Simulation summary

LiY3GeS7 (P6_3) by r2SCAN -> field gradient Vzz (Li) 0.00 ×10²¹ V/m², field gradient Vzz (Y) -6.03 ×10²¹ V/m², field gradient's asymmetry (Y) 0.30, field gradient Vzz (Ge) -1.26 ×10²¹ V/m², field gradient's asymmetry (Ge) 0.00, quadrupole coupling size (Ge) 5.98 MHz
La2Ga2Si (Cmcm) by r2SCAN -> shear modulus 45.5 GPa, Young's modulus 112 GPa, Poisson ratio 0.24, density 6.00 g/cm³, hydrostatic bulk modulus 71.0 GPa, universal anisotropy index 0.53